Calculated properties

Formula, Space group, Functional, Result
SrLiSn, "P6₃/mmc, no. 194", LDA, cell volume (Z = 4) 313.9 Å³
Zr3TaC, Pm-3m, r²SCAN+D3(BJ)+SOC, cell volume 93.24 Å³; number of atoms in the cell 5